Within r²SCAN+rVV10, Hg3Se2F2 in #199 is found to have a density of 9.28 g cm⁻³, an E_compound − E_competing phases of -45 meV atom⁻¹ and a cohesive energy of the solid of 2.25 eV atom⁻¹.